Computed values

HgZnTe2 (I-42d) by DFT (r2SCAN) -> volume of the unit cell 508.2 Å³, number of formula units Z 4
Y₃Te₂Se₂ (C2/m) by r2SCAN+rVV10 -> volume of the unit cell 409.5 Å³, number of formula units Z 2
ordered AlAs₀.₆Sb₀.₄ (Cm) by DFT (PBEsol) -> volume of the unit cell 504.6 Å³, number of atoms in the cell 20
CdPb₅Se₃S₃ (P4/mmm) by DFT (r2SCAN) -> volume of the unit cell (Z = 1) 326.2 Å³
rutile RuO₂ by DFT (r2SCAN) -> volume of the unit cell (6 atoms) 62.35 Å³
SrIBr (C2/m) by r2SCAN+rVV10 -> volume of the unit cell 495.4 Å³, number of formula units Z 4, volume per atom 41.28 Å³
InBi (P4/nmm) by r2SCAN+rVV10 -> volume of the unit cell 122.1 Å³, number of formula units Z 2
Ni2Al (Cmc21) by hybrid DFT (HSE06) -> volume of the unit cell (Z = 4) 139.9 Å³